DFT results

formula & symmetry & case & functional & remark & result \\
\hline
monoclinic Li$_{2}$TiO$_{3}$ (lithium metatitanate) & C2/c, monoclinic & neutral missing O atom (site 1 of 2), 36 atoms per supercell & LDA & doubtful: the moment doesn't fit the electron count, so bands are partly filled on this k-mesh & theoretical max. energy gap near E$_{F}$ 2.430 eV; theoretical E$_{gap}$ (HOMO-LUMO) 0.000 eV \\
monoclinic Ge$_{7}$SSe$_{5}$Te & Cm, monoclinic & - & HSEsol & - & theoretical max. energy gap near E$_{F}$ 0.421 eV; theoretical E$_{gap}$ (HOMO-LUMO) 0.421 eV \\
CdSnGeO5 & C2/c & neutral Sn vacancy, 32-atom cell & DD-PBE0 & doubtful & theoretical max. energy gap near E$_{F}$ 1.621 eV \\
hexagonal potassium lithium sulphate & - & O-site P (2-fold site), on 1 of 24 sublattice sites & r2SCAN & - & theoretical max. energy gap near E$_{F}$ 3.679 eV; theoretical E$_{gap}$ (HOMO-LUMO) 0.000 eV \\